Calculated properties

DFT (r2SCAN) predicts that ZrNb2AlC2 (P6_3/mmc, No. 194) has a conventional cell volume of 169.3 Å³ and a number of formula units Z of 2.

DFT-PBE gives BaSr3O2I4 (Cm, No. 8) a unit cell volume of 686.4 Å³ and a number of formula units Z of 2.

DFT-PBEsol predicts that Y6Ir3Co2NiZn3 (Imm2, No. 44) has a unit cell volume (Z = 2) of 557.8 Å³.

PET-OMat-S (machine-learned potential) gives Ti2VNi3 (R-3m) a unit cell volume (hexagonal axes) of 236.7 Å³ and a number of atoms in the cell of 18.

SevenNet-l3i5 (machine-learned potential) gives Zr4PdAg (P4/mmm) a unit-cell volume (6 atoms) of 125.9 Å³ and a volume per atom of 20.98 Å³.

r2SCAN+rVV10 gives Nd5Tl2Te2 (Cmce, No. 64) a conventional cell volume (Z = 4) of 1115 Å³.

DFT (r2SCAN) predicts that LiScTiO4 (Imma, No. 74) has a unit cell volume (28 atoms) of 316.1 Å³.

r2SCAN+U+rVV10 gives La2BiNiO6 (P-1, No. 2) a cell volume V of 279.6 Å³, a number of formula units Z of 2 and a volume per atom of 13.98 Å³.